Compound  Space group  System  Method  Result
PdAuAl  P-1  -  r2SCAN  mean interband ε2 from 800 to 2500 nm 33
SrAlSiN₃  P2₁  -  G0W0@r2SCAN  theoretical excess of the least direct gap over the band gap by G0W0, before the exciton 0.05 eV
TiSn(PO4)2  P21/m  -  r2SCAN  electrons per atom (filled shells, P 3p) 1.0; band centre from the valence band top (filled shells, P 3p) -6.02 eV; electrons per atom (filled shells, O 2p) 5.0; band centre from the valence band top (filled shells, O 2p) -3.89 eV
MgMnCr4Se8  F-43m  at 300 K  r2SCAN  lattice thermal conductivity 11 W/(m K); isotopically pure lattice thermal conductivity 11 W/(m K); lattice thermal conductivity in 100 nm grains 5.0 W/(m K); lattice thermal diffusivity 6.3 mm²/s; isochoric heat capacity 1.77 MJ/(m³ K); heat capacity weighted anharmonic linewidth percent of frequency 0.64
Mg₂SSe  P4̄m2  ε_biax = +1.5% in the (100) plane  r2SCAN  lowest optical phonon at the zone centre (negative if imaginary) 108.1 cm⁻¹; mean lattice thermal conductivity at 300 K 20.49 W/(m K); lattice thermal conductivity across the c axis at 300 K 21.99 W/(m K); lattice thermal conductivity along the c axis at 300 K 17.48 W/(m K); mean lattice thermal conductivity at 300 K with a single isotope of each element 21.95 W/(m K)
SrSc₂S₄  Pnma  chlorine incorporated on the sulfur sublattice, Wyck. 4c, x/a = 0.38, y/b = 0.25, z/c = 0.53  HSE06  transition level above valence band (+1/0) 2.30 eV; transition level below conduction band (+1/0) 0.03 eV
Ba₂InGaS₅  Cmc2₁  calculated at 300 K  r2SCAN+rVV10  frequency below which heat is carried in 100 nm grains (50%) 42 cm-1; frequency below which heat is carried in 100 nm grains (90%) 197 cm-1
B1 strontium oxide  -  -  r2SCAN  mean Bader charge (Sr) 1.53 e; mean Bader charge (O) -1.53 e
NiIn₃  Pnma  -  r2SCAN  states at the Fermi level 0.34 per eV per atom
Sr₃Pd₂O₅  Immm  -  r2SCAN  permittivity at 633 nm (ε1) 8.5; permittivity at 633 nm (ε2) 2.2
SiNCl  Pca2₁  -  r2SCAN+rVV10  hole mass (along b) 3.0 m_e; hole mass (along a) 3.7 m_e; hole mass (along c) 6.0 m_e
Ba₃Ga₂ZrO₈  P3̄m1  -  r2SCAN  shear modulus 54.2 GPa; Young's modulus 139 GPa; Poisson ratio 0.28; density 5.82 g/cm³; hydrostatic bulk modulus 105 GPa; universal anisotropy index 0.64
InSbTe₃  R3m  -  HSE06  theoretical least direct gap 1.26 eV
ThNBr (thorium nitride bromide)  P4/nmm  free holes  HSE06 with spin–orbit coupling  Seebeck coefficient at 300 K (doping 1e+18 per cm³) 696 μV/K; Seebeck coefficient at 300 K (doping 1e+19 per cm³) 497 μV/K; Seebeck coefficient at 300 K (doping 1e+20 per cm³) 300 μV/K; Seebeck coefficient at 300 K (doping 1e+21 per cm³) 117 μV/K
cubic perovskite BaMoO3  Pm-3m  (210) surface  r2SCAN  work function 2.37 eV
KS₃  P2₁/c  -  r2SCAN+rVV10  electrons per atom (filled shells, K 3p) 6.0; band centre from the valence band top (filled shells, K 3p) -13.29 eV; electrons per atom (filled shells, S 3p) 4.3; band centre from the valence band top (filled shells, S 3p) -3.30 eV